First-principles data

ferroelectric tin hypothiodiphosphate was studied in r2SCAN+rVV10, where its vibrational free energy (50 K) equals 43 meV/atom, its vibrational free energy (100 K) equals 39 meV/atom, its vibrational free energy (200 K) equals 20 meV/atom, its vibrational free energy (298 K) equals -8 meV/atom, its vibrational free energy (600 K) equals -133 meV/atom and its vibrational free energy (1000 K) equals -358 meV/atom.